r²SCAN run on HfCuGa (space group P6₃/mmc) finished: Hf-5d N(EF) per eV per Hf atom = 1.16, Cu-3d N(EF) per eV per Cu atom = 0.24, Ga-4s N(EF) per eV per Ga atom = 0.005, Ga-4p N(EF) per eV per Ga atom = 0.37
r²SCAN run on Ag₂Au₂Zn (space group Cmc2₁) finished: Ag-4d N(EF) per eV per Ag atom = 0.040, Au-5d N(EF) per eV per Au atom = 0.056, Zn-3d N(EF) per eV per Zn atom = 0.004
r²SCAN run on V2Mn3CoGa2 (space group R3m) finished: V-3d N(EF) per eV per V atom = 0.58, Mn-3d N(EF) per eV per Mn atom = 0.36, Co-3d N(EF) per eV per Co atom = 0.53, Ga-4s N(EF) per eV per Ga atom = 0.029, Ga-4p N(EF) per eV per Ga atom = 0.25
r²SCAN run on Hf₄AuGa₃ (space group Pmm2) finished: Hf-5d N(EF) per eV per Hf atom = 1.01, Au-5d N(EF) per eV per Au atom = 0.19, Ga-4s N(EF) per eV per Ga atom = 0.009, Ga-4p N(EF) per eV per Ga atom = 0.21
r²SCAN run on Ba₃Mg₂PuO₉ (space group P-3m1) finished: Ba-5d N(EF) per eV per Ba atom = 0.026, Pu-6d N(EF) per eV per Pu atom = 0.001, Pu-5f N(EF) per eV per Pu atom = 0.012, O-2p N(EF) per eV per O atom = 0.23
r²SCAN run on CuAg2Ga8 (space group Immm) finished: Cu-3d N(EF) per eV per Cu atom = 0.088, Ag-4d N(EF) per eV per Ag atom = 0.064, Ga-4s N(EF) per eV per Ga atom = 0.084, Ga-4p N(EF) per eV per Ga atom = 0.27
r2SCAN+rVV10 run on UAsTe (space group P4/nmm) finished: U-6d N(EF) per eV per U atom = 0.18, U-5f N(EF) per eV per U atom = 1.77, As-4s N(EF) per eV per As atom = 0.021, As-4p N(EF) per eV per As atom = 0.20, Te-5s N(EF) per eV per Te atom = 0.006, Te-5p N(EF) per eV per Te atom = 0.095
r²SCAN run on MgPdRh₂O₆ (space group Cmmm) finished: Pd-4d N(EF) per eV per Pd atom = 0.47, Rh-4d N(EF) per eV per Rh atom = 0.97, O-2p N(EF) per eV per O atom = 0.24
r²SCAN run on Co₂Rh₃Ir₃ (space group Immm) finished: Co-3d N(EF) per eV per Co atom = 1.02, Rh-4d N(EF) per eV per Rh atom = 0.88, Ir-5d N(EF) per eV per Ir atom = 0.86
r²SCAN run on CaAu₂Ga₄ (space group Pnma) finished: Ca-3d N(EF) per eV per Ca atom = 0.27, Au-5d N(EF) per eV per Au atom = 0.081, Ga-4s N(EF) per eV per Ga atom = 0.077, Ga-4p N(EF) per eV per Ga atom = 0.30
r²SCAN run on Nb₂RhIr (space group P4/mmm) finished: Nb-4d N(EF) per eV per Nb atom = 0.95, Rh-4d N(EF) per eV per Rh atom = 0.42, Ir-5d N(EF) per eV per Ir atom = 0.41
r²SCAN run on Cu₂Zn₅Ga₁₂ (space group C2/m) finished: Cu-3d N(EF) per eV per Cu atom = 0.095, Zn-3d N(EF) per eV per Zn atom = 0.011, Ga-4s N(EF) per eV per Ga atom = 0.083, Ga-4p N(EF) per eV per Ga atom = 0.26
r²SCAN run on orthorhombic dicobalt phosphide finished: Co-3d N(EF) per eV per Co atom = 0.33, P-3p N(EF) per eV per P atom = 0.059
r2SCAN+rVV10 run on Tl₃CeSb₂S₆ (space group C2/m) finished: S-3p N(EF) per eV per S atom = 0.001
r2SCAN+rVV10 run on Ba₂Pd₂Al (space group R-3m) finished: Ba-5d N(EF) per eV per Ba atom = 0.60, Pd-4d N(EF) per eV per Pd atom = 0.13, Al-3p N(EF) per eV per Al atom = 0.56
r²SCAN run on Pt₇Ga₃ (space group C2/m) finished: Pt-5d N(EF) per eV per Pt atom = 0.35, Ga-4s N(EF) per eV per Ga atom = 0.051, Ga-4p N(EF) per eV per Ga atom = 0.15
r²SCAN run on CoNi2P (space group Pnma) finished: Co-3d N(EF) per eV per Co atom = 0.50, Ni-3d N(EF) per eV per Ni atom = 0.32, P-3p N(EF) per eV per P atom = 0.19
r²SCAN run on Ca2LaCu6 (space group P6/mmm) finished: Ca-3d N(EF) per eV per Ca atom = 0.41, La-5d N(EF) per eV per La atom = 1.31, La-4f N(EF) per eV per La atom = 0.13, Cu-3d N(EF) per eV per Cu atom = 0.088
r²SCAN run on ZrTa₂ (space group P6₃/mmc) finished: Zr-4d N(EF) per eV per Zr atom = 1.64, Ta-5d N(EF) per eV per Ta atom = 1.11
r²SCAN run on RaCrS₃ (space group P6₃/mmc) finished: Ra-6d N(EF) per eV per Ra atom = 0.14, Cr-3d N(EF) per eV per Cr atom = 0.91, S-3p N(EF) per eV per S atom = 1.27
r²SCAN run on Cu₆Au₅Ga (space group Cmmm) finished: Cu-3d N(EF) per eV per Cu atom = 0.11, Au-5d N(EF) per eV per Au atom = 0.092, Ga-4s N(EF) per eV per Ga atom = 0.14, Ga-4p N(EF) per eV per Ga atom = 0.51
r²SCAN run on Nb₄MnPt₅ (space group P4/mmm) finished: Nb-4d N(EF) per eV per Nb atom = 0.60, Mn-3d N(EF) per eV per Mn atom = 0.15, Pt-5d N(EF) per eV per Pt atom = 0.24
r²SCAN run on LaY₂Ga₆ (space group P6/mmm) finished: La-5d N(EF) per eV per La atom = 0.75, La-4f N(EF) per eV per La atom = 0.058, Y-4d N(EF) per eV per Y atom = 0.75, Ga-4s N(EF) per eV per Ga atom = 0.011, Ga-4p N(EF) per eV per Ga atom = 0.17
r²SCAN run on HgZnF₅ (space group C2/c) finished: Hg-5d N(EF) per eV per Hg atom = 0.53, Zn-3d N(EF) per eV per Zn atom = 0.36, F-2p N(EF) per eV per F atom = 0.31